Calculated properties

formula	symmetry	method	ν of the most intense IR absorption [cm⁻¹]	IIR of the most intense line [km/mol per formula unit]	volume-normalised total infrared band strength [km/mol per Å³]	strength of the most intense infrared absorption line normalised to the summed strength of all lines [%]	highest zone-centre vibrational wavenumber excluding the longitudinal-optical (LO) shift [cm⁻¹]
Cs2P4S11	C2	r2SCAN+rVV10	693	925	11.65	18	709
hexagonal KCuS	No. 194	r2SCAN+rVV10	255	311	7.09	69	256
orthorhombic TaVO5	No. 63	r2SCAN	720	3754	137.78	23	1063